DFT results

Compound	Space group	Case	Method	Remark	Result	experiment
cubic Tl<sub>4</sub>As<sub>3</sub>Bi	No. 215	-	HSE	-	Poisson's ratio (Voigt–Reuss–Hill average) 0.303; polycrystalline longitudinal sound velocity 2.912 km/s; transverse elastic wave velocity in the polycrystal 1.548 km/s; Debye temperature (elastic) 160.7 K	-
AgAuBr2Cl2	P-1	-1.5% biaxial strain in the (001) plane	r2SCAN+D3(BJ)	-	volume 25.7 Å^3/atom	-
monoclinic Tl<sub>3</sub>YbCl<sub>6</sub>	No. 14	-	r2SCAN+rVV10	-	6s-projected electron count per Tl site in the occupied bands 1.9; DOS-weighted average of E − E<sub>VBM</sub> over occupied Tl 6s states -2.83 eV; 6p-projected electron count per Tl site in the occupied bands 0.7; 5d-projected electron count per Yb site in the occupied bands 1.9; 4f-projected electron count per Yb site in the occupied bands 13.1; DOS-weighted average of E − E<sub>VBM</sub> over occupied Yb 4f states -1.74 eV	-
orthorhombic Fe<sub>2</sub>CoNi<sub>5</sub>	No. 55	-	r2SCAN + spin-orbit coupling	-	orbital magnetic moment of cobalt with spins along the a axis 0.059 Bohr magnetons	-
triclinic BaAg<sub>2</sub>SiSe<sub>3</sub>S	No. 1	-	r2SCAN+rVV10	-	Ag phonon band center 71 cm-1; Ba phonon band center 80 cm-1; Si phonon band center 370 cm-1; Se phonon band center 141 cm-1; S phonon band center 233 cm-1	-
tetragonal Nb<sub>5</sub>Ge<sub>3</sub>	-	-	r2SCAN0	-	a 10.146 Å; unit-cell edge length c 5.098 Å	a = 10.148, c = 5.152 Å (α, Mo5Si3 type)
orthorhombic Cs<sub>2</sub>MoIO<sub>4</sub>F<sub>5</sub>	No. 36	-	r²SCAN	-	formation energy -2.17 eV/atom	-
Pd6ZnSb	P4/mmm	-	r²SCAN	-	4d-projected electron count per Pd site in the occupied bands 9.4; band center ε_4d − E<sub>F</sub> of occupied Pd states -2.63 eV; 3d-projected electron count per Zn site in the occupied bands 10; band center ε_3d − E<sub>F</sub> of occupied Zn states -6.84 eV; 5s-projected electron count per Sb site in the occupied bands 1.6; band center ε_5s − E<sub>F</sub> of occupied Sb states -9.56 eV	-
CdBeTe2	I-42d	start: r²SCAN	G₀W₀@r2SCAN	-	lowest direct QP gap from one-shot GW starting from r2SCAN 3.05 eV; minimum direct gap minus fundamental gap from G0W0 on top of r2SCAN 0.04 eV	-
monoclinic Tl<sub>5</sub>BiSe<sub>4</sub>	No. 12	-	r2SCAN+rVV10	-	E(VB) − E(VB−1) 0.33 eV	-
I4/mmm WSi2(101) on Pna21 ZnGeN2(100)	-	-	r2SCAN+rVV10 with HSE06 band edges	this method failed a lab check: a barrier's change between two metals on one substrate	E<sub>c</sub> − E<sub>F</sub> at the interface 1.23 eV; E<sub>F</sub> − E<sub>v</sub> at the interface 2.04 eV	-
triclinic C<sub>12</sub>H<sub>14</sub>ClN<sub>5</sub>O<sub>2</sub>S	No. 2	-	r2SCAN+rVV10 shifted to the HSE06 gap	-	refractive index at 589 nm in a direction 28° from the a axis 1.58; refractive index for 589 nm light polarised at an angle of 22° to the b-axis 1.81; refractive index (589 nm, 20° from c) 1.97	-